* Li3Sb in Fm-3m: PBEsol+D3 cell volume (16 atoms) 265.0 Å³
* CaCu5-type Co$_{5}$Gd: r2SCAN meta-GGA cell volume (Z = 1) 83.16 Å³
* Sr3ScIn12 in P4/mmm: r2SCAN meta-GGA cell volume 426.9 Å³, number of atoms in the cell 16
* GaAlO$_{3}$ (gallium aluminum oxide) in R3c: GGA-PBEsol cell volume (hexagonal axes, 30 atoms) 273.1 Å³
* ScAsS in P4/nmm: r2SCAN meta-GGA cell volume 109.1 Å³, number of atoms in the cell 6
* ordered InSbSe$_{0.5}$S$_{0.5}$Te$_{2}$ in Imm2: GGA-PBEsol cell volume (20 atoms) 555.1 Å³, volume per atom 27.76 Å³
* rock-salt SnAs in Fm-3m: r2SCAN+D3(BJ) cell volume (Z = 4) 186.1 Å³
* Ge3Si in P-4m2: PET-OMat-S (machine-learned potential) cell volume 91.48 Å³, number of formula units Z 1
* ReNbO$_{5}$Cl$_{2}$ in Cm: r2SCAN+rVV10 cell volume (Z = 2) 320.8 Å³, volume per atom 17.82 Å³
* Co-Cu-Ni compound Co$_{3}$CuNi$_{4}$ in Cm: GGA-PBEsol cell volume 168.0 Å³, number of formula units Z 2
* SBr4 in P213: r2SCAN+rVV10 cell volume (Z = 4) 652.4 Å³
* AgZn2GaS4 in Fmm2: GGA-PBEsol cell volume 641.7 Å³, number of formula units Z 4
* 1T-hafnium disulfide in P$\bar{3}$m1: r2SCAN+rVV10 cell volume (Z = 1) 67.10 Å³
* HfZr4 in I4/m: DFT-LDA cell volume 214.1 Å³, number of atoms in the cell 10
* SrRh4Bi12 in Im-3: r2SCAN+rVV10 cell volume 923.4 Å³, number of formula units Z 2, volume per atom 27.16 Å³
* Na3In2CoO6 in C2/m: DFT-LDA cell volume 264.2 Å³, number of formula units Z 2, volume per atom 11.01 Å³
* LaNi2B2C in I4/mmm: CHGNet 0.3.0 (machine-learned potential) cell volume 141.3 Å³, number of atoms in the cell 12
* BaCuAs (barium copper arsenide) in P$\bar{6}$m2: r2SCAN-L cell volume (Z = 1) 75.35 Å³
* Ti$_{3}$Br$_{2}$Cl$_{4}$ in P1: rev-vdW-DF2 (remark: doubtful: it relaxed to a cell whose proportions differ from the given one's by over 8%) cell volume (9 atoms) 182.5 Å³
* PdTe$_{5}$ (palladium telluride) in P2/m: r2SCAN meta-GGA cell volume (Z = 1) 177.4 Å³
* K2U2HfTe6 in C2/m: r2SCAN+rVV10 cell volume (22 atoms) 819.5 Å³
* platinum ditelluride in P$\bar{3}$m1: rev-vdW-DF2 cell volume 75.33 Å³, number of formula units Z 1
* Ca-Mg-Pd compound CaMg$_{3}$Pd$_{4}$ in P4/mmm: r2SCAN meta-GGA cell volume 136.9 Å³, number of atoms in the cell 8
* HoPtSn in P-62m: r2SCAN meta-GGA cell volume 191.8 Å³, number of formula units Z 3
* ZrTi$_{2}$Nb$_{2}$N$_{5}$ (zirconium titanium niobium nitride) in R3m: GGA-PBEsol cell volume (hexagonal axes) 308.4 Å³, number of atoms in the cell 30
* LiRhSe$_{2}$ (lithium rhodium selenide) in P$\bar{3}$m1: r2SCAN meta-GGA cell volume (4 atoms) 72.12 Å³, volume per atom 18.03 Å³
* Y-Cu-Pd-Ga compound Y$_{3}$CuPd$_{3}$Ga$_{4}$ in Imm2: r2SCAN meta-GGA cell volume 412.5 Å³, number of atoms in the cell 22
* AlScSiO in R$\bar{3}$m: r2SCAN meta-GGA cell volume (hexagonal axes, 24 atoms) 383.6 Å³
* RaGaAlSe4 in P4/nbm: r2SCAN+rVV10 cell volume (14 atoms) 418.6 Å³
* KCaF3 in Pm-3m: PET-OMAD-S (machine-learned potential) cell volume 85.56 Å³, number of atoms in the cell 5, volume per atom 17.11 Å³
* ordered Cs$_{0.5}$Rb$_{0.5}$AsO$_{2}$ in Pmc2$_{1}$: r2SCAN meta-GGA cell volume (16 atoms) 341.2 Å³
* GeV$_{2}$O$_{7}$ in P2$_{1}$/c: r2SCAN+rVV10 cell volume (Z = 4) 390.0 Å³